Calculated properties

formula; space group; case; theory; result
NaAg2; Fd-3m; (110) surface, ending in Ag over NaAg; r2SCAN meta-GGA; WF 3.80 eV
Na3LaAs2; P-3m1; (0001) surface; r2SCAN meta-GGA; VBM depth below vacuum 2.50 eV